Calculated properties

| crystal | space group | system | method | remark | result |
|---|---|---|---|---|---|
| CsLaPdO₃ | C2/m | - | r²SCAN | - | electric field gradient V_zz at Cs -12.3 ×10²¹ V/m²; EFG asymmetry parameter η at the Cs site 0.25; Cs NQCC (absolute value) 1.02 MHz; Cs NQR frequency ν_NQR (highest line) 0.218 MHz; electric field gradient V_zz at La 6.18 ×10²¹ V/m²; EFG asymmetry parameter η at the La site 0.60 |
| TaZnGa | Amm2 | - | r²SCAN | - | minimum Zn–Zn interatomic distance 2.38 Å; Zn–Ga nearest-neighbor distance 2.41 Å; Ta–Ga nearest-neighbor distance 2.88 Å |
| MoMnIr₆ | P4/mmm | - | r²SCAN | - | Mn NQCC (absolute value) 8.60 MHz; Mn NQR frequency ν_NQR (highest line) 2.58 MHz |
| Pr₂Co₃CuB₄ | C222 | - | SCAN+rVV10 | - | computed electronic band gap 0.00 eV |
| PtS-type PtO | - | - | r²SCAN | - | Pt–O nearest-neighbor distance 2.04 Å |
| Sc2Te3 | R-3m | - | r²SCAN+rVV10 | - | effective mass of electrons 0.52 mₑ |
| NiAgC₄N₄ | Cmcm | - | r²SCAN+rVV10 | - | magnetic moment per atom 0.10 μB per atom |
| wurtzite ZnO | P6₃mc | Sn(Zn)–Sn(Zn) | PBE0 | at or just beyond a band edge in HSE06 | (0/2+) transition level above the valence band 3.05 eV; (0/2+) transition level below the conduction band 0.16 eV |